SrLi2SiTe4 [I222] by WC → theoretical lowest direct bandgap 0.513 eV
monoclinic CuBSSe [Cc] by PBEsol → theoretical lowest direct bandgap 1.288 eV
α-lead dioxide [Pbcn], +1% uniaxial strain along [100], other dimensions held by HSE06 → theoretical lowest direct bandgap 0.296 eV, total energy per atom referenced to zero strain 0.898 meV/atom, uniaxial normal stress (compression negative) 2.049 GPa
8H-zinc sulphide, +2.4% biaxial strain in the (11-20) plane by PBEsol+D3(BJ) → theoretical lowest direct bandgap 1.663 eV [lab value: unstrained ZnS (8H, P63mc): band gap = 3.83 eV]